Calculated properties

## CrFe<sub>5</sub>Pt<sub>6</sub> (Cmmm, no. 65)
r²SCAN results
distance to the convex hull: 8 meV per atom
cohesive energy: 5.43 eV atom⁻¹
density of states at the Fermi level: 0.63 per eV per atom
γ<sub>bare</sub>: 17.8 mJ/(mol K²)
density: 14.86 g/cm3
formation energy with SOC: -0.342 eV atom⁻¹

## La<sub>5</sub>Sn<sub>4</sub> (C2/m, no. 12)
r²SCAN results
distance to the convex hull: 66 meV per atom
cohesive energy: 4.50 eV atom⁻¹
density of states at the Fermi level: 0.58 per eV per atom
γ<sub>bare</sub>: 12.33 mJ/(mol K²)
density: 6.54 g/cm3
formation energy with SOC: -0.866 eV atom⁻¹

## Mg<sub>2</sub>Hf<sub>3</sub>Pt<sub>3</sub> (P6<sub>3</sub>/mcm, no. 193)
r²SCAN results
distance to the convex hull: 0.0 meV per atom
cohesive energy: 5.90 eV atom⁻¹
density of states at the Fermi level: 0.54 per eV per atom
γ<sub>bare</sub>: 10.24 mJ/(mol K²)
density: 13.25 g/cm3
formation energy with SOC: -0.952 eV atom⁻¹

## Ni<sub>3</sub>Te<sub>4</sub> (C2/m, no. 12)
r²SCAN results
distance to the convex hull: 31 meV per atom
cohesive energy: 3.48 eV atom⁻¹
density of states at the Fermi level: 0.54 per eV per atom
γ<sub>bare</sub>: 8.89 mJ/(mol K²)
density: 7.99 g/cm3
formation energy with SOC: -0.184 eV atom⁻¹

## MoCrAs<sub>2</sub> (Pmc2<sub>1</sub>, no. 26)
r²SCAN results
distance to the convex hull: 90 meV per atom
cohesive energy: 3.98 eV atom⁻¹
density of states at the Fermi level: 0.29 per eV per atom
γ<sub>bare</sub>: 2.72 mJ/(mol K²)
density: 7.59 g/cm3

## BaPt<sub>6</sub>Al<sub>12</sub> (R-3m, no. 166)
r²SCAN results
distance to the convex hull: 59 meV per atom
cohesive energy: 5.07 eV atom⁻¹
density of states at the Fermi level: 0.18 per eV per atom
γ<sub>bare</sub>: 7.8 mJ/(mol K²)
density: 8.19 g/cm3
formation energy with SOC: -0.883 eV atom⁻¹

## Nb<sub>2</sub>Fe<sub>5</sub>GaB<sub>2</sub> (P4/mbm, no. 127)
r²SCAN results
distance to the convex hull: 174 meV per atom
cohesive energy: 5.36 eV atom⁻¹
density of states at the Fermi level: 0.51 per eV per atom
γ<sub>bare</sub>: 11.9 mJ/(mol K²)
density: 8.24 g/cm3

## Nb<sub>3</sub>Mn<sub>8</sub>Ga (R3m, no. 160)
r²SCAN results
distance to the convex hull: 95 meV per atom
cohesive energy: 4.01 eV atom⁻¹
density of states at the Fermi level: 0.72 per eV per atom
γ<sub>bare</sub>: 20.3 mJ/(mol K²)
density: 7.64 g/cm3

## NiIrSe4 (C2/m)
r2SCAN+rVV10 results
distance to the convex hull: 39 meV per atom
cohesive energy: 4.23 eV atom⁻¹
density of states at the Fermi level: 0.32 per eV per atom
γ<sub>bare</sub>: 4.50 mJ/(mol K²)
density: 8.22 g/cm3
formation energy with SOC: -0.343 eV atom⁻¹

## Y<sub>3</sub>Pt<sub>2</sub> (P4/mbm, no. 127)
r²SCAN results
distance to the convex hull: 31 meV per atom
cohesive energy: 5.85 eV atom⁻¹
density of states at the Fermi level: 0.54 per eV per atom
γ<sub>bare</sub>: 6.35 mJ/(mol K²)
density: 9.18 g/cm3
formation energy with SOC: -1.091 eV atom⁻¹

## Ti2CoIr2CuIn2 (P-4m2)
r²SCAN results
distance to the convex hull: 54 meV per atom
cohesive energy: 5.09 eV atom⁻¹
density of states at the Fermi level: 0.55 per eV per atom
γ<sub>bare</sub>: 10.40 mJ/(mol K²)
density: 11.28 g/cm3
formation energy with SOC: -0.452 eV atom⁻¹

## WRu<sub>4</sub>Ga<sub>3</sub> (R-3m, no. 166)
r²SCAN results
distance to the convex hull: 0.0 meV per atom
cohesive energy: 5.55 eV atom⁻¹
density of states at the Fermi level: 0.31 per eV per atom
γ<sub>bare</sub>: 5.76 mJ/(mol K²)
density: 11.95 g/cm3
formation energy with SOC: -0.333 eV atom⁻¹